DFT results

When MoSeS [R3m] (temperature: 300, bands: hse06, carriers: holes, doping: 19) is calculated with AMSET (r2SCAN's bands fitted to HSE06's, with spin-orbit coupling), the intrinsic hole–polar-phonon scattering rate at room temperature is 2.0 per ps and the p-type Seebeck coefficient S (10¹⁹ cm⁻³, 300 K, AMSET) is 284 μV/K.